* monoclinic Ba6NiAu3 (P21/c): r2SCAN ħω_p 1.81 eV, Fermi-surface rms average of vF 2.82 ×10⁵ m/s, bulk resistivity × electron mean free path 44.9 ×10⁻¹⁶ Ω m², smallest intraband plasma frequency 1.55 eV, plasma frequency along the direction where it is highest 2.11 eV, figure of merit ρλ along the optimal transport axis 35.5 ×10⁻¹⁶ Ω m²
* hexagonal Ba2Cu6As3 (P-62m): r2SCAN ħω_p 2.18 eV, Fermi-surface rms average of vF 5.10 ×10⁵ m/s, bulk resistivity × electron mean free path 57.2 ×10⁻¹⁶ Ω m², smallest intraband plasma frequency 1.03 eV, plasma frequency along the direction where it is highest 3.48 eV, figure of merit ρλ along the optimal transport axis 23.5 ×10⁻¹⁶ Ω m²
* rhombohedral AgCu8Se6 (R-3): r2SCAN ħω_p 2.44 eV, Fermi-surface rms average of vF 2.56 ×10⁵ m/s, bulk resistivity × electron mean free path 23.1 ×10⁻¹⁶ Ω m², smallest intraband plasma frequency 1.56 eV, plasma frequency along the direction where it is highest 2.78 eV, figure of merit ρλ along the optimal transport axis 18.5 ×10⁻¹⁶ Ω m²
* monoclinic La4Bi3Sb (P2/c): r2SCAN+rVV10 ħω_p 0.98 eV, Fermi-surface rms average of vF 4.10 ×10⁵ m/s, bulk resistivity × electron mean free path 220 ×10⁻¹⁶ Ω m², smallest intraband plasma frequency 0.96 eV, plasma frequency along the direction where it is highest 1.03 eV, figure of merit ρλ along the optimal transport axis 203 ×10⁻¹⁶ Ω m²